Calculations on the (0001) surface plane of aluminum boride AlB2 [P6/mmm, No. 191] with RPBE (remark: on (0001), nearest to Al) yield an activation barrier Ea for dissociating gaseous H2 on the surface, calculated with the RPBE functional of 0.417 eV and a transition-state energy ETS for dissociative adsorption of H2 with the RPBE functional of 0.42 eV.